DFT results

We ran r²SCAN with HSE06 band edges on the diamond (110)–lead interface (remark: this method failed its lab check) and found that its n-type SBH is 4.02 eV and its p-type SBH is 1.28 eV. Measurements on Pb on C (diamond) find a Schottky barrier for holes of 0.8 eV ((001) face, hydrogen-terminated surface, I-V).
We ran r²SCAN+rVV10 with HSE06 band edges on nickel (111)/tetragonal zirconia-type zirconia (001) and found that its n-type SBH is 1.40 eV. In experiments on Ni on ZrO2, the Schottky barrier for electrons is 3.2 eV (ALD film on (100) Si, internal photoemission).
We ran r²SCAN+rVV10 with HSE06 band edges on Yb₃Si₅ (101̄0) [P6̄2m]/InSiTe₃ (0001) [P3̄1m] (remark: this method failed a lab check: a barrier's change between two metals on one substrate) and found that its n-type SBH is 0.125 eV and its p-type SBH is 0.748 eV.
When P63/mmc Zr(0001) on P4mm PbTiO3(100) is calculated with r²SCAN+rVV10 with HSE06 band edges (remark: this method failed a lab check: a barrier's change between two metals on one substrate), the n-type SBH is 0.19 eV and the p-type SBH is 2.67 eV.
We ran r²SCAN+rVV10 with HSE06 band edges on Nb₂Se (001) [C2/m]/sodium chloride (100) [Fm3̄m] (remark: this method failed a lab check: a barrier's change between two metals on one substrate) and found that its n-type SBH is 2.39 eV and its p-type SBH is 4.30 eV.
We ran r²SCAN+rVV10 with HSE06 band edges on Rh(111) on YF3(111) (β-YF3 structure) and found that its n-type SBH is 4.46 eV.
We ran r²SCAN with HSE06 band edges on the In₂AsP (001)–scandium interface (remark: this method failed a lab check: a barrier's change between two contacts on one III–V crystal; this method failed a lab check: a barrier's change between two nitrides or other such compounds on Si or Ge) and found that its n-type SBH is -0.269 eV and its p-type SBH is 1.02 eV.
We ran r²SCAN+rVV10 with HSE06 band edges on Mo₂GaC (0001) [P6₃/mmc]/zirconia (001) [P4₂/nmc] (remark: this method failed a lab check: a barrier's change between two metals on one substrate) and found that its n-type SBH is 1.35 eV and its p-type SBH is 4.34 eV.